* hexagonal aluminum phosphate (P6_222, No. 180): r2SCAN in-plane strain for the best match to the Si(111) substrate without symmetry breaking 13.2 %, MCIA on the silicon (111) substrate for mismatch up to 2% 90 Å², ε_misfit for the best simple lattice match to Si(111) without symmetry breaking 24.8 %, ε_misfit on Si(111) (best simple lattice match) 24.8 %